{"compound": "SiO2", "space_group": "Cmc2_1", "system": "(001) surface plane", "measured": "SiO2 (phase not stated): mean surface energy = 0.307 J/m² (silica)", "method": "r2SCAN+rVV10", "remark": "may be polar", "surface energy [J/m²]": 1.53}
{"compound": "RhNi2Mg3La3", "space_group": "P-62m", "system": "(20-21) surface plane, spin-unpolarized", "method": "r2SCAN", "surface energy [J/m²]": 0.97}
{"compound": "CaTeF6", "space_group": "Fm-3m", "system": "(100) surface", "method": "r2SCAN", "surface energy [J/m²]": 0.23}
{"compound": "Cs4KHg3F12", "space_group": "Im-3m", "system": "(100) surface", "method": "r2SCAN", "surface energy [J/m²]": 0.30}
{"compound": "CrIn3F6", "space_group": "R-3", "system": "(01-12) surface plane", "method": "r2SCAN", "surface energy [J/m²]": 0.14}
{"compound": "Ti2ZrC", "space_group": "Cmmm", "system": "(130) surface plane", "method": "r2SCAN", "surface energy [J/m²]": 1.99}
{"compound": "CuRbTe2", "space_group": "P2_1/c", "system": "(001) surface plane", "method": "r2SCAN+rVV10", "surface energy [J/m²]": 0.25}
{"compound": "CuRuNb", "space_group": "I4mm", "system": "(110) surface plane, film 11.4 angstroms in thickness", "method": "LDA", "remark": "doubtful: it includes the strain energy of another functional's geometry", "surface energy [J/m²]": 2.52}
{"compound": "cubic GeTe", "space_group": "Fm-3m", "system": "(111) surface", "method": "r2SCAN", "remark": "perhaps lowered by a distortion", "surface energy [J/m²]": 0.22}
{"compound": "Ge2TeO6", "space_group": "P-31m", "system": "(10-11) surface plane", "method": "r2SCAN+rVV10", "surface energy [J/m²]": 0.75}
{"compound": "PbSn3O8", "space_group": "Immm", "system": "(001) surface", "method": "r2SCAN", "surface energy [J/m²]": 1.20}
{"compound": "Al2Ag2Sr", "space_group": "P4/nmm", "system": "(110) surface plane, film 8.8 angstroms in thickness", "method": "PBEsol", "surface energy [J/m²]": 1.00}
{"compound": "In6ZnAs4Se4", "space_group": "F-43m", "system": "(331) surface plane", "method": "r2SCAN+rVV10", "remark": "may be polar", "surface energy [J/m²]": 0.78}
{"compound": "NiZnBi", "space_group": "F-43m", "system": "(331) surface, no spin", "method": "r2SCAN", "surface energy [J/m²]": 0.81}
{"compound": "NiFe2B", "space_group": "Pnma", "system": "(201) surface plane", "method": "r2SCAN", "remark": "perhaps lowered by a distortion", "surface energy [J/m²]": 2.48}
{"compound": "SnGa2Ca", "space_group": "Pnma", "system": "(001) surface plane, film 11.3 angstroms in thickness", "method": "HISS", "remark": "doubtful: it includes the strain energy of another functional's geometry", "surface energy [J/m²]": 0.58}